Computed values

With PBE+U, we obtain for orthorhombic Ca<sub>5</sub>Mn<sub>4</sub>O<sub>15</sub>Ti in Pmm2 a cell volume V of 282.5 Å³, a number of atoms in the cell of 25 and a volume per atom of 11.30 Å³.
With rev-vdW-DF2, we obtain for B2 rhodium aluminide in Pm-3m a cell volume V of 26.90 Å³, a number of atoms in the cell of 2 and a volume per atom of 13.45 Å³.
With r2SCAN+rVV10, we obtain for orthorhombic HPRb<sub>2</sub> in Pnma a cell volume V (Z = 4) of 530.9 Å³ and a volume per atom of 33.18 Å³.
Calculations on cubic silver sesquioxide in Pn-3m with r²SCAN yield a cell volume V (10 atoms) of 126.6 Å³ and a volume per atom of 12.66 Å³.
With r²SCAN, we obtain for orthorhombic Br<sub>2</sub>Li<sub>5</sub>N in Immm a cell volume V (16 atoms) of 275.7 Å³ and a volume per atom of 17.23 Å³.
With SevenNet-0 (machine-learned potential), we obtain for orthorhombic Co<sub>4</sub>RhTa<sub>3</sub> in Cmmm a cell volume V (Z = 2) of 217.6 Å³.
With EAM (force field), we obtain for tetragonal Ag<sub>2</sub>Cu<sub>4</sub>NiPt in P4/mmm a cell volume V (16 atoms) of 217.2 Å³ and a volume per atom of 13.57 Å³.
Calculations on Ti2N2ClBr in R3m with LDA yield a cell volume V (hexagonal axes, 18 atoms) of 265.4 Å³.
With AM05, we obtain for Ag4InBi3Sb4 in Pm a cell volume V of 289.2 Å³, a number of formula units Z of 1 and a volume per atom of 24.10 Å³.
Calculations on VAg3 in I4/mmm with r²SCAN (remark: not the ground state) yield a cell volume V (8 atoms) of 136.9 Å³.
With r2SCAN+rVV10, we obtain for tetragonal zinc metaborate in I-42d a cell volume V (84 atoms) of 761.0 Å³ and a volume per atom of 9.060 Å³.
Calculations on tetragonal magnesium indium selenide in I-4 with HSE06+D3 yield a cell volume V of 378.1 Å³, a number of atoms in the cell of 14 and a volume per atom of 27.01 Å³.